Simulation summary

Task: estimate the SevenNet-l3i5 (machine-learned potential) result for In2YKI6 (space group #146).
Answer: unit cell volume (hexagonal axes, Z = 3) 1555 Å³

Task: estimate the MACE-MPA-0 (machine-learned potential) result for PtCo3Rh (space group #160).
Answer: cell volume V (hexagonal axes) 194.1 Å³ and number of formula units Z 3

Q: What does r2SCAN+D3(BJ) give for C10H8ClNO2S (space group P-1)?
A: The conventional cell volume (46 atoms) is 522.6 Å³.

Q: What does DFT-PBEsol give for HfZrVS6 (space group P3m1)?
A: The volume of the unit cell (Z = 1) is 172.7 Å³.

Task: estimate the r2SCAN+D3(BJ)-ATM result for InZnPt2Mg2 (space group #115).
Answer: volume of the conventional unit cell 117.4 Å³ and number of formula units Z 1

Task: estimate the DFT-r2SCAN result for K2Al2Si3O10 (space group Fdd2).
Answer: unit cell volume (136 atoms) 1994 Å³

Q: What does DFT-PBEsol give for Rb3KSe2 (space group P-4m2)?
A: The unit cell volume is 243.2 Å³ and the number of formula units Z is 1.

Q: What does DFT-HSE06 give for Cu2TlCsCl4 (space group #23)?
A: The conventional cell volume is 528.9 Å³ and the number of atoms in the cell is 16.

Task: estimate the r2SCAN+rVV10 result for Cu3Sr6P5 (space group #105).
Answer: conventional cell volume 810.3 Å³ and number of atoms in the cell 28

Task: estimate the PET-OMAD-S (machine-learned potential) result for SnAg2PdMg4 (space group #12).
Answer: unit cell volume 292.8 Å³ and number of atoms in the cell 16

Task: estimate the DFT-r2SCAN result for Hf4SnSrBa2O12 (space group #139).
Answer: cell volume V (Z = 2) 565.2 Å³

Q: What does r2SCAN+rVV10 give for Mn2As2Se5 (space group P-1)?
A: The volume of the conventional unit cell is 403.6 Å³, the number of atoms in the cell is 18 and the volume per atom is 22.42 Å³.

Task: estimate the DFT-r2SCAN result for Ag3PoF (space group #221) (remark: doubtful).
Answer: unit cell volume (Z = 1) 103.2 Å³

Q: What does DFT-PBEsol give for Zn3Cd4Te7 (space group #160)?
A: The unit cell volume (hexagonal axes) is 1320 Å³ and the number of formula units Z is 3.

Q: What does DFT-r2SCAN give for SnHf5N8 (space group #12)?
A: The unit-cell volume (Z = 2) is 367.1 Å³ and the volume per atom is 13.11 Å³.

Q: What does r2SCAN+U give for lithium manganese arsenate (space group #62)?
A: The unit cell volume (Z = 4) is 325.4 Å³.